{"compound": "MoNi3Pt", "space_group": "P-1", "method": "r2SCAN", "ηQ(Mo)": 0.52}
{"compound": "NaRb₂TlCl₆", "space_group": "R3̄", "method": "HISS", "calculated minimum direct band gap [eV]": 4.111}
{"compound": "Co6GaGe", "space_group": "P-6m2", "method": "r2SCAN", "ρ_calc [g/cm^3]": 9.03, "energy relative to competing phases [meV/atom]": 95, "cohesion energy [eV atom⁻¹]": 4.36, "DOS(EF) [per eV per atom]": 0.73}
{"compound": "Sb₂SeS₂", "space_group": "R3̄m", "system": "hole carriers", "method": "HSE06 + spin-orbit coupling", "thermopower S with 1e+18 carriers/cm³ at 300 K [μV/K]": 579, "thermopower S with 1e+19 carriers/cm³ at 300 K [μV/K]": 385, "thermopower S with 1e+20 carriers/cm³ at 300 K [μV/K]": 208, "thermopower S with 1e+21 carriers/cm³ at 300 K [μV/K]": 71}
{"compound": "CsTl₂Zn₂Cl₇", "space_group": "R32", "method": "r²SCAN+rVV10", "shortest Zn–Cl distance [Å]": 2.23, "shortest Tl–Cl distance [Å]": 2.96, "shortest Cs–Cl distance [Å]": 3.42}
{"compound": "Hf₃Zr₃CoAs₂", "space_group": "P6̄2m", "method": "r2SCAN", "cell volume per atom [Å3/atom]": 19}
{"compound": "Ba₄PdGa₃", "space_group": "Pmm2", "method": "r2SCAN", "shortest Pd–Ga distance [Å]": 2.52, "first-neighbor distance r(Ga–Ga) [Å]": 2.58, "shortest Ba–Ga distance [Å]": 3.40, "shortest Ba–Pd distance [Å]": 3.41}
{"compound": "amorphous Hf0.7Sr0.3O1.7 on 4H-SiC", "method": "r²SCAN with hybrid band edges", "remark": "a learned potential made the glass", "hole barrier height [eV]": 2.523}
{"compound": "Zr₃Rh₂PdAl₃", "space_group": "P6̄2m", "method": "PBEsol", "density of states within about 0.2 eV of the Fermi energy [states/eV per atom]": 0.495}
{"compound": "hexagonal C(0001)/trigonal SrGeTeO₆(112̄2) stack", "method": "r²SCAN+rVV10", "shortest interatomic distance across the interface [Å]": 2.91, "interfacial dipole shift [eV]": -0.175}
{"compound": "TmMgZn", "space_group": "P-62m", "method": "r²SCAN+rVV10", "K0 [GPa]": 64}
{"compound": "Nb₃Mo₃Hg", "space_group": "P4/nmm", "method": "r2SCAN", "E_form [eV atom⁻¹]": 0.0}
{"compound": "Tl₃MnCr₃Se₈", "space_group": "R3̄m", "method": "r2SCAN", "Tl-6s N(EF) per eV per Tl atom": 0.043, "Tl-6p N(EF) per eV per Tl atom": 0.046, "Mn-3d N(EF) per eV per Mn atom": 0.28, "Cr-3d N(EF) per eV per Cr atom": 0.048, "Se-4p N(EF) per eV per Se atom": 0.17}
{"compound": "La₂CuAu₃", "space_group": "Fmmm", "method": "r2SCAN", "Vzz(Cu) [×10²¹ V/m²]": 7.30, "ηQ(Cu)": 0.02, "size of the Cu NMR quadrupolar coupling CQ [MHz]": 38.8, "highest ν_NQR(Cu) [MHz]": 19.4}
{"compound": "RhPd₁₄Zn", "space_group": "Amm2", "method": "r2SCAN", "Vzz(Rh) [×10²¹ V/m²]": -4.31, "ηQ(Rh)": 0.73, "Vzz(Zn) [×10²¹ V/m²]": 0.82, "ηQ(Zn)": 0.02, "size of the Zn NMR quadrupolar coupling CQ [MHz]": 2.42, "highest ν_NQR(Zn) [MHz]": 0.726}
{"compound": "AsSF", "space_group": "P2₁/m", "method": "HSE06", "electronic dielectric constant": 4.34, "refr. index": 2.08, "birefringence": 0.760, "R (below Eg)": 0.124, "electronic contribution to the polarizability [Å³ per formula unit]": 7.78}
{"compound": "GaAl₄P₅", "space_group": "Imm2", "system": "fixed GaAl₄As₅ cell", "method": "r2SCAN", "average distance from each atom to its closest neighbor [Å]": 2.457, "P-site bond length averaged over the 4 nearest neighbours [Å]": 2.458}
{"compound": "Na₃Sr₂EuBiP₂", "space_group": "Amm2", "method": "r²SCAN+rVV10", "on-site magnetic moment m_Eu [Bohr magnetons]": 6.92, "on-site magnetic moment m_P [Bohr magnetons]": -0.04}
{"compound": "MgGe₂Se₅", "space_group": "Cc", "method": "r²SCAN+rVV10", "E_form [eV atom⁻¹]": -0.4}
{"compound": "Sc6ZnBi2", "space_group": "P-62m", "method": "r2SCAN", "absorptive part of the interband relative permittivity at 3 eV": 11, "absorptive part of the interband relative permittivity at 5 eV": 7.7}
{"compound": "Ba₃As₂O₆", "space_group": "P1̄", "method": "r2SCAN", "C45 [GPa]": -0.9, "C46 [GPa]": -0.1, "C56 [GPa]": -1.9}
{"compound": "Li₃NbO₄", "space_group": "P2/c", "system": "interstitial oxygen, in the growth limit that most favours this defect", "method": "r²SCAN with HSE06 band edges", "ΔHf (EF = E_VBM + Eg/2) [eV]": 2.51}
{"compound": "GeSb₃Te₆", "space_group": "P2₁/m", "method": "r²SCAN+rVV10", "magnetic moment [μ_B/atom]": 0.0}
{"compound": "orthorhombic CaBi₂Ta₂O₉", "system": "partner: Ag(001), face: (1 1 0)", "method": "r²SCAN+rVV10", "work of adhesion to Ag(001) (r2SCAN+rVV10) [J/m2]": 0.64, "wetting ratio with the silver (001) surface calculated using r2SCAN with the rVV10 van der Waals correction": 0.25, "excess energy per unit area of the interface with silver (001) at the r²SCAN+rVV10 level [J/m2]": 1.97}
{"compound": "beta-GaS", "space_group": "P6₃/mmc", "system": "ε_[112̄0] = -0.75%, uniaxial", "method": "r²SCAN+D3(BJ)", "hole conductivity effective mass (directional harmonic mean) [mₑ]": 0.482, "strain energy [meV/atom]": 0.490, "uniaxial stress (tension positive) [GPa]": -0.903}
{"compound": "(110) Sc₂Rh₅AlB₂ surface", "space_group": "P4/mbm", "system": "a half layer of Al termination above ScRh₂", "method": "r2SCAN", "E_surf [J/m2]": 2.4}
{"compound": "K₂ZrTeS₂", "space_group": "Cmcm", "method": "r²SCAN+rVV10", "Vzz(K) [×10²¹ V/m²]": -1.27, "ηQ(K)": 0.85, "size of the K NMR quadrupolar coupling CQ [MHz]": 1.85, "highest ν_NQR(K) [MHz]": 1.03, "Vzz(Zr) [×10²¹ V/m²]": 8.36, "ηQ(Zr)": 0.28}
{"compound": "InGa₂BSb₃P", "space_group": "Cm", "system": "(010) plane strained biaxially by +2%", "method": "SOGGA", "remark": "doubtful", "strain energy [meV/atom]": 6.953}
{"compound": "Cu₂HgSnTeSe₃", "space_group": "Cm", "method": "HISS", "calculated minimum direct band gap [eV]": 0.597}
{"compound": "Th2Os", "space_group": "P-3m1", "method": "r²SCAN+rVV10", "cell volume per atom [Å3/atom]": 30}
{"compound": "Sb₄Se₃", "space_group": "R3̄m", "method": "HSE06 + spin-orbit coupling", "intrinsic electrical conductivity divided by the relaxation time at 300 K [×10¹⁸ per Ω m s]": 2.0, "intrinsic electrical conductivity divided by the relaxation time at 600 K [×10¹⁸ per Ω m s]": 7.2, "intrinsic electrical conductivity divided by the relaxation time at 900 K [×10¹⁸ per Ω m s]": 14}
{"compound": "Pd₃Mg", "space_group": "R3̄m", "method": "r²SCAN-L", "density of states within about 0.4 eV of the Fermi energy [states/eV per atom]": 0.826}